Simulation summary

With r2SCAN meta-GGA, we obtain for TiGa2 (I41/amd) a formation energy of -0.48 eV per atom.

With r2SCAN meta-GGA, we obtain for FeSi-type chromium monogermanide (remark: doubtful: it includes the strain energy of another functional's geometry) a formation energy of 0.14 eV per atom.